DFT results

| compound | space group | theory | result |
|---|---|---|---|
| rhombohedral MoB3 (molybdenum triboride) | R-3m, #166 | r²SCAN | unit cell volume (hexagonal axes) 220.0 Å³; number of atoms in the cell 24 |
| CuAu-I-type RhMn | - | GGA-PBEsol | cell volume 25.18 Å³; number of formula units Z 1 |